Formula & Symmetry & System & Functional & Remark & Result & expt. \\
\hline
SrLaMo2O6 & Imm2 & - & DFT-r2SCAN & - & mass density 6.62 g/cc; energy above the convex hull of competing phases 68 meV atom⁻¹; cohesive energy 6.10 eV per atom; DOS at the Fermi level 0.32 per eV per atom & - \\
2H-tin(IV) sulfide & - & biaxial ε$_{∥}$ = +1%, (0001) plane & HSEsol & - & computed band gap E$_{g}$ 1.91 eV & SnS2 (P-3m1): band gap 2.2 eV (n-type) \\
cubic Cs$_{2}$TiCl$_{6}$ (cesium hexachlorotitanate) & Fm$\bar{3}$m & biaxial ε$_{∥}$ = +0.8%, (001) plane & DFT-PBEsol & - & minimum optical phonon frequency ω$_{min}$ at the Γ point (imaginary modes negative) 47.21 cm-1 & - \\
orthorhombic SiSn & Imm2 & - & DFT-r2SCAN & doubtful: the gap is so narrow that the bands may be crossed or inverted & computed band gap E$_{g}$ 0.12 eV & - \\
CoRhAl2 & P4/mmm & (110) surface, 6.2 Å film & r2SCAN+rVV10 & doubtful & work function φ 4.92 eV & - \\
Ba3SrCuO5 & Pmmn & - & DFT-r2SCAN & - & volume per atom 18.0 Å3/atom & - \\
rhombohedral AsAu$_{3}$Se$_{3}$ & R3c & compare: mixture & RPBE & - & V$_{RPBE}$ 27.94 Å3/atom; ΔE$_{f}$ (RPBE) -0.067 eV per atom & - \\
CdTe & P63/mmc & - & DFT-r2SCAN & - & electronic DOS in a window of about ±0.2 eV centered on the Fermi energy 0.215 states/eV per atom; average Fermi velocity 3.906 10⁵ m/s; energy difference ΔE with respect to the zincblende phase 195.0 meV atom⁻¹ & - \\
monoclinic GdNbO$_{6}$Sr$_{2}$ & P2$_{1}$/c & - & DFT-r2SCAN & the magnetic order is undecided & total magnetic moment per atom 0.70 μB/atom & - \\
Na2TiS3 & C2/m & - & r2SCAN+rVV10 & - & min. optical phonon freq. (Γ point) 12 cm-1; highest zone-centre vibrational frequency including the LO shift 386 cm-1 & - \\
rocksalt rubidium fluoride & Fm$\bar{3}$m & - & DFT-PBEsol & - & bulk modulus B 30 GPa & bulk modulus 26.2 GPa (rocksalt, 293 K) \\
cubic CsAu (cesium auride) & Pm$\bar{3}$m & - & PBEsol+D3 & - & computed band gap E$_{g}$ 0.64 eV & optical gap 2.6 eV (CsCl type, 298 K) \\
2H-silicon carbide & P6$_{3}$mc & - & DFT-PBE & doubtful: it includes the strain energy of another functional's geometry & energy difference ΔE with respect to the zincblende phase 2.77 meV atom⁻¹ & - \\
monoclinic CrLi$_{4}$O$_{6}$Re & C2 & - & r2SCAN+rVV10 & - & mass density 5.86 g/cc; energy above the convex hull of competing phases 39 meV atom⁻¹; cohesive energy 5.12 eV per atom & - \\
Ba2C2O & P-3m1 & - & DFT-PBE & - & mass density 4.75 g/cc; energy above the convex hull of competing phases 192 meV atom⁻¹; cohesive energy 5.38 eV per atom & - \\
orthorhombic KF·2H$_{2}$O & Pmc2$_{1}$ & - & DFT-HSE06 & - & computed E$_{g}$ (direct) 7.48 eV & - \\
hexagonal BaMgSeTe & P6$_{3}$mc & - & HSEsol & - & computed band gap E$_{g}$ 2.98 eV & - \\
GaAlN2 & Pmc21 & - & HSE06@PBE & - & computed band gap E$_{g}$ 4.36 eV & - \\
Rh6PbGe4 & P-6m2 & (10-10) surface & learned potential, on a structure that it relaxed and DFT didn't & - & N adsorption energy from a machine-learned potential (structure relaxed with the same potential) 1.11 eV; O adsorption energy from a machine-learned potential (structure relaxed with the same potential) 1.05 eV; E$_{ads}$(N) − E$_{ads}$(O) (MLIP relaxation and energies) 0.06 eV & - \\
tetragonal Au$_{2}$C$_{4}$N$_{4}$Pb & I4/mmm & - & r2SCAN+rVV10 & - & min. optical phonon freq. (Γ point) 25 cm-1; highest zone-centre vibrational frequency including the LO shift 2210 cm-1 & - \\
Hf5Ir3 & P63/mcm & - & DFT-r2SCAN & - & mass density 16.23 g/cc; energy above the convex hull of competing phases 15 meV atom⁻¹; cohesive energy 7.50 eV per atom; DOS at the Fermi level 0.87 per eV per atom & - \\
trigonal GaInN$_{2}$ & P3m1 & neutral interstitial H, -1% biaxial epitaxial strain on (0001) (ordered-phase indexing), 36-atom simulation cell, elemental phases as reference & PET-OMat-S+D3(BJ) (machine-learned potential) & - & ΔE$_{f}$ 0.63 eV & - \\
orthorhombic AgGaMg & Pnma & - & DFT-r2SCAN & - & E$_{form}$ -0.14 eV per atom & - \\
L12 Pd$_{3}$Sn & - & - & PET-OMAD-S (machine-learned potential) & - & G$_{H}$ 63.54 GPa; VRH Young's modulus 169.4 GPa; elastic constant C$_{11}$ 235.3 GPa; elastic constant C$_{12}$ 136.1 GPa; elastic constant C$_{44}$ 75.03 GPa; ν$_{H}$ 0.333 & - \\